Calculated properties

| crystal | space group | theory | DOS at E$_F$ [per eV per atom] |
|---|---|---|---|
| HfIrPt | Cmcm | r²SCAN | 0.42 |